Ca₄Bi₂Te in I4̄2d, No. 122, at 600 kelvin | r²SCAN+rVV10 | cubic force at classical thermal amplitudes (% of harmonic): 27 | four-phonon share of heat-carrying phonon scattering in per cent: 11 | coherences' conductivity κC as a percentage of total lattice thermal conductivity: 24
Sr₄BiSbO in I4mm, No. 107, at 300 kelvin | r²SCAN+rVV10 | cubic force at classical thermal amplitudes (% of harmonic): 17 | four-phonon share of heat-carrying phonon scattering in per cent: 11 | coherences' conductivity κC as a percentage of total lattice thermal conductivity: 5
CuAlSiSe₄ in I4̄, No. 82, at 300 kelvin | DFT-r2SCAN | cubic force at classical thermal amplitudes (% of harmonic): 18 | four-phonon share of heat-carrying phonon scattering in per cent: 9 | coherences' conductivity κC as a percentage of total lattice thermal conductivity: 1
RuGa₃ in P4₂/mnm, No. 136, at 300 kelvin | DFT-r2SCAN | cubic force at classical thermal amplitudes (% of harmonic): 14 | four-phonon share of heat-carrying phonon scattering in per cent: 7 | coherences' conductivity κC as a percentage of total lattice thermal conductivity: 4